DFT results

Calculations on a complex of a nitrogen dopant on an oxygen site and the hydrogen interstitial in alpha-quartz silica with r2SCAN meta-GGA (remark: N_O–H_i(-2) is lower with its parts further apart) yield an association energy for N_O (q = -1) + H_i (q = -1) ⇌ (N_O–H_i) (q = -2) (energy released on pairing) of -0.93 eV.
Calculations on C on Al's site next to Cl on O's site in α-Al2O3 in R-3c with HSE06 hybrid DFT (remark: C_Al–Cl_O(-3) has rearranged away from the named sites; C_Al–Cl_O can rearrange into a lower defect; the host may rearrange around C_Al(-3)) yield an association energy for C_Al (q = -3) + Cl_O (q = +1) + e⁻ ⇌ (C_Al–Cl_O) (q = -3) (energy released on pairing) of 5.02 eV.
With r2SCAN meta-GGA, we obtain for Te on As's site next to Zn on Ga's site in CuAu-I ordered InGaAs2 in P-4m2 (an ordered alloy) an association energy for Te_As (q = +1) + Zn_Ga (q = -1) ⇌ (Te_As–Zn_Ga) (q = 0) (energy released on pairing) of 0.42 eV.
With HSE06 hybrid DFT, we obtain for Cl on O's site next to interstitial H in monoclinic ZrO2 in P21/c (remark: the host may rearrange around Cl_O(+3)) an association energy for Cl_O (q = +3) + H_i (q = +1) ⇌ (Cl_O–H_i) (q = +4) (energy released on pairing) of -0.25 eV.
Calculations on a complex of substitutional selenium and the fluorine interstitial in diamond cubic silicon in Fd-3m with HSE06 hybrid DFT yield an association energy for Fermi level at the valence band maximum (energy released on pairing) of 0.13 eV, an association energy for Fermi level in the middle of the gap (energy released on pairing) of 1.24 eV, an association energy for Fermi level at the conduction band minimum (energy released on pairing) of 0.95 eV and an association energy for neutral defects (energy released on pairing) of 1.63 eV.
With HSE06 hybrid DFT, we obtain for a complex of an arsenic dopant on a germanium site and an antimony dopant on a germanium site in rutile germanium dioxide in P42/mnm an association energy for As_Ge (q = +1) + Sb_Ge (q = +1) ⇌ (As_Ge–Sb_Ge) (q = +2) (energy released on pairing) of -0.33 eV and an association energy for As_Ge (q = -1) + Sb_Ge (q = +1) ⇌ (As_Ge–Sb_Ge) (q = 0) (energy released on pairing) of 0.47 eV.
Calculations on a complex of a tin dopant on a hafnium site and the fluorine interstitial in monoclinic hafnium oxide in P21/c with r2SCAN meta-GGA (remark: Sn_Hf–F_i(+1) can rearrange into a lower defect; Sn_Hf–F_i(+1) is lower with its parts further apart; Sn_Hf–F_i can rearrange into a lower defect; F_i(+1) can rearrange into a lower defect; F_i can rearrange into a lower defect) yield an association energy for Sn_Hf (q = 0) + F_i (q = +1) ⇌ (Sn_Hf–F_i) (q = +1) (energy released on pairing) of 0.05 eV.
With PBE0, we obtain for a complex of a tin dopant on a gallium site and the oxygen self-interstitial in beta-gallium oxide an association energy for Sn_Ga (q = +1) + O_i (q = +1) ⇌ (Sn_Ga–O_i) (q = +2) (energy released on pairing) of -0.45 eV and an association energy for Sn_Ga (q = +1) + O_i (q = -2) ⇌ (Sn_Ga–O_i) (q = -1) (energy released on pairing) of 1.23 eV.